Calculated properties

| crystal | space group | system | theory | remark | theoretical band-gap energy [eV] | experiment |
|---|---|---|---|---|---|---|
| Au1 Rb1 Sn1 Te3 | No. 103 | - | r²SCAN+rVV10 | - | 1.07 | - |
| KGaSnO4 | Pna21 | - | r2SCAN | - | 2.69 | - |
| zincblende cadmium selenide | No. 216 | at 4.5 GPa | HSE06 | - | 1.41 | CdSe (sphalerite, F-43m) at ambient pressure: band gap 1.7 eV (300 K, direct) |
| ordered AlAs₀.₅Sb₀.₅ | No. 115 | +1.5% biaxial strain in the (001) plane | HSE06 | - | 1.28 | - |
| KLuBeS3 | Cmcm | - | r²SCAN+rVV10 | - | 2.90 | - |
| NaSrSb | Pnma | - | HSE06 | - | 1.73 | - |
| HfSnO4 | Cmmm | - | HSE06 | - | 4.15 | - |
| half-Heusler TiPtSn | - | - | AM05 | - | 0.80 | - |
| Ti5Nb | Pmm2 | -1% biaxial strain in the (001) plane | PBE | - | 0.00 | - |
| Al1 B4 Mg1 | No. 71 | (1 0 0) surface plane, 6.1 Å film | PBEsol | - | 0.00 | bulk Al1 B4 Mg1 (phase not stated): band gap 0 eV (a metal, no gap) |
| Cd1 O6 Sn1 Te1 | No. 149 | - | HSE06 | - | 1.36 | - |
| Na4 Sb2 Sr1 | No. 166 | - | HSE06 | - | 1.33 | - |
| S2 Tl1 Y1 | No. 194 | - | HSE06 | - | 2.05 | - |
| gallium borate (GaBO₃) | No. 167 | on the lattice of InBO3 | PBE0@PBE | - | 4.33 | - |
| lithium zirconium nitride (Li₂ZrN₂) | No. 164 | +1.6% biaxial strain in the (0001) plane | HSE06@PBE | - | 3.11 | - |
| ordered Sc₂Se₁.₅Te₁.₅ | No. 10 | - | PBE+rVV10L | - | 0.32 | - |
| YScN2 | P3m1 | on the lattice of YAlN2 | HSE06 | - | 3.89 | - |
| LuF3 | P-3m1 | -3.6% uniaxial strain along [0001] | GW (G0W0 from PBE) | doubtful | 7.08 | - |
| Ge1 Pt1 Zr1 | No. 216 | -1% biaxial strain in the (111) plane | GW (G0W0 from PBE) | - | 1.48 | - |
| B1 In1 N2 | No. 115 | -3% biaxial strain in the (001) plane, other dimensions held | PBE+D3 | - | 0.81 | - |
| C2 Ta1 Zr1 | No. 129 | - | revPBE | - | 0.00 | - |
| CdCl2-type cadmium bromide | No. 166 | - | vdW-DF | - | 2.78 | band gap 4.5 eV |
| rocksalt boron nitride | - | - | GW (G0W0 from LDA) | - | 1.90 | BN (phase not stated): band gap 5.9 eV (298 K) |
| Bi2 S1 Se2 | No. 62 | - | HSE06 | - | 1.59 | - |